CaCu3Ga5 (Cmcm) was studied in r2SCAN, where its σ_abs/V for a small spherical nanoparticle in water at λ = 400–700 nm equals 11 μm²/μm³ and its σ_abs/V for a small spherical nanoparticle in water at λ = 700–1350 nm equals 3.6 μm²/μm³.

Nb3S4(10-10) on an AgGaS2(101) substrate was studied in r2SCAN+rVV10, where its shortest distance across the interface equals 2.41 Å and its interface dipole potential equals -1.92 eV.